Ni3TiO5 (P-1) was studied in r2SCAN+U, where its magnetic moment per formula unit equals 0.00 μB.
Ti3B20O6N20 (P1) was studied in r2SCAN, where its magnetic moment per formula unit equals 0.00 μB.